Calculated properties

Calculations on monoclinic MnRuAs₄ (space group P2/m) with DFT (r2SCAN) yield a conventional cell volume of 103.3 Å³ and a number of atoms in the cell of 6.